According to PBE linear response, Fe4BeB (space group P4/nbm) (transition: Curie) has a Curie-Weiss temperature from linear response of 1228 K, a spin-wave bandwidth (linear response) of 648 meV and a spin-wave stiffness D from linear response of 147 meV Å².

According to PBE linear response, Al3NiCo3Fe (space group R-3m, no. 166) (transition: Curie) has a Curie-Weiss temperature from linear response of 546 K and a spin-wave bandwidth (linear response) of 628 meV.

At the r2SCAN linear response level, Ba2TiReO6 (space group R-3m) (transition: Néel) shows a Curie-Weiss temperature from linear response of -1364 K, a spin-wave bandwidth (linear response) of 196 meV and a spin-wave velocity v_sw from linear-response theory of 77.4 km/s.

At the PBE+U linear response level, FeMnTl3Se4 (space group P1, no. 1) (transition: Néel) shows a Curie-Weiss temperature from linear response of -1125 K, a spin-wave bandwidth (linear response) of 117 meV and a spin-wave velocity v_sw from linear-response theory of 50.9 km/s.

At the r2SCAN linear response level, PdNiRb2F6 (space group P4/mmm, no. 123) (transition: Néel) shows a Curie-Weiss temperature from linear response of -668 K, a spin-wave bandwidth (linear response) of 266 meV and a spin-wave velocity v_sw from linear-response theory of 75.3 km/s.

At the r2SCAN linear response level, Mn3Tl2Se4 (space group Ibam, no. 72) (transition: Néel) shows a Curie-Weiss temperature from linear response of -1424 K.

According to r2SCAN linear response, FeKS2 (space group C2/c, no. 15) (transition: Néel) has a Curie-Weiss temperature from linear response of -2384 K, a spin-wave bandwidth (linear response) of 245 meV and a spin-wave velocity v_sw from linear-response theory of 100.6 km/s.

At the r2SCAN+U linear response level, V2Mn15O20 (space group P-4, no. 81) (transition: Curie) shows a Curie-Weiss temperature from linear response of -870 K.